Calculated properties

## ZnAlCrS4 (Imma), at 300 K
DFT (r2SCAN) results
lattice thermal conductivity along the a axis within a single 100 nm grain: 6.7 W/mK
phonon thermal conductivity in the b direction inside one 100 nm grain: 7.1 W/mK
intragrain lattice thermal conductivity along c for a grain size of 100 nm: 6.3 W/mK

## LaOS (No. 64), T = 300 K
DFT (r2SCAN) results
lattice thermal conductivity along the a axis within a single 100 nm grain: 2.0 W/mK
phonon thermal conductivity in the b direction inside one 100 nm grain: 4.9 W/mK
intragrain lattice thermal conductivity along c for a grain size of 100 nm: 4.8 W/mK

## ordered Cd$_{0.2}$Zn$_{0.8}$S (No. 156), T = 300 K
DFT (r2SCAN) results
lattice thermal conductivity along the a axis within a single 100 nm grain: 6.5 W/mK
phonon thermal conductivity in the b direction inside one 100 nm grain: 6.5 W/mK
intragrain lattice thermal conductivity along c for a grain size of 100 nm: 2.1 W/mK

## Hf$_3$Lu$_4$O$_{12}$ (No. 2), T = 300 K
DFT (r2SCAN) results
lattice thermal conductivity along the a axis within a single 100 nm grain: 3.5 W/mK
phonon thermal conductivity in the b direction inside one 100 nm grain: 3.9 W/mK
intragrain lattice thermal conductivity along c for a grain size of 100 nm: 3.2 W/mK

## IrP$_2$O$_7$ (No. 2), T = 600 K
DFT (r2SCAN) results
lattice thermal conductivity along the a axis within a single 100 nm grain: 3.1 W/mK
phonon thermal conductivity in the b direction inside one 100 nm grain: 2.5 W/mK
intragrain lattice thermal conductivity along c for a grain size of 100 nm: 2.5 W/mK

## IrRuBaO$_6$ (No. 149), T = 600 K
DFT (r2SCAN) results
lattice thermal conductivity along the a axis within a single 100 nm grain: 2.9 W/mK
phonon thermal conductivity in the b direction inside one 100 nm grain: 2.9 W/mK
intragrain lattice thermal conductivity along c for a grain size of 100 nm: 1.1 W/mK

## SnNiF$_4$ (No. 2), T = 300 K
r2SCAN+U results
lattice thermal conductivity along the a axis within a single 100 nm grain: 1.4 W/mK
phonon thermal conductivity in the b direction inside one 100 nm grain: 1.4 W/mK
intragrain lattice thermal conductivity along c for a grain size of 100 nm: 1.2 W/mK

## BaSn(BO3)2 (R-3), at 600 K
DFT (r2SCAN) results
lattice thermal conductivity along the a axis within a single 100 nm grain: 2.2 W/mK
phonon thermal conductivity in the b direction inside one 100 nm grain: 2.2 W/mK
intragrain lattice thermal conductivity along c for a grain size of 100 nm: 1.0 W/mK

## La$_4$N$_2$S$_3$ (No. 58), T = 600 K
DFT (r2SCAN) results
lattice thermal conductivity along the a axis within a single 100 nm grain: 0.94 W/mK
phonon thermal conductivity in the b direction inside one 100 nm grain: 1.0 W/mK
intragrain lattice thermal conductivity along c for a grain size of 100 nm: 2.6 W/mK

## lithium orthovanadate (No. 62), T = 300 K
DFT (r2SCAN) results
lattice thermal conductivity along the a axis within a single 100 nm grain: 5.7 W/mK
phonon thermal conductivity in the b direction inside one 100 nm grain: 8.4 W/mK
intragrain lattice thermal conductivity along c for a grain size of 100 nm: 8.2 W/mK

## zinc germanium nitride (No. 14), T = 300 K
DFT (r2SCAN) results
lattice thermal conductivity along the a axis within a single 100 nm grain: 9.7 W/mK
phonon thermal conductivity in the b direction inside one 100 nm grain: 11 W/mK
intragrain lattice thermal conductivity along c for a grain size of 100 nm: 13 W/mK

## sodium manganese trichloride (No. 148), T = 300 K
r2SCAN+U results
lattice thermal conductivity along the a axis within a single 100 nm grain: 1.2 W/mK
phonon thermal conductivity in the b direction inside one 100 nm grain: 1.2 W/mK
intragrain lattice thermal conductivity along c for a grain size of 100 nm: 0.96 W/mK

## GaBiTe (No. 6), T = 600 K
r2SCAN+rVV10 results
lattice thermal conductivity along the a axis within a single 100 nm grain: 0.70 W/mK
phonon thermal conductivity in the b direction inside one 100 nm grain: 1.8 W/mK
intragrain lattice thermal conductivity along c for a grain size of 100 nm: 0.30 W/mK

## TaCa$_2$N$_3$ (No. 36), T = 300 K
DFT (r2SCAN) results
lattice thermal conductivity along the a axis within a single 100 nm grain: 6.1 W/mK
phonon thermal conductivity in the b direction inside one 100 nm grain: 6.4 W/mK
intragrain lattice thermal conductivity along c for a grain size of 100 nm: 11 W/mK

## BiSrF$_7$ (No. 11), T = 300 K
DFT (r2SCAN) results
lattice thermal conductivity along the a axis within a single 100 nm grain: 0.73 W/mK
phonon thermal conductivity in the b direction inside one 100 nm grain: 0.76 W/mK
intragrain lattice thermal conductivity along c for a grain size of 100 nm: 0.89 W/mK

## AlSiP3 (Pnma), at 300 K
DFT (r2SCAN) results
lattice thermal conductivity along the a axis within a single 100 nm grain: 7.0 W/mK
phonon thermal conductivity in the b direction inside one 100 nm grain: 7.2 W/mK
intragrain lattice thermal conductivity along c for a grain size of 100 nm: 5.6 W/mK